| Crystal | Space group | Functional | ε″ (interband, 0.5 eV) | ε″ (interband, 0.75 eV) | ε″ (interband, 1 eV) | ε″ (interband, 1.25 eV) | ε″ (interband, 1.5 eV) | ε″ (interband, 2 eV) |
|---|---|---|---|---|---|---|---|---|
| Mg4NiRh5 | P4/mmm, no. 123 | DFT-r2SCAN | 69 | 55 | 28 | 20 | 18 | 17 |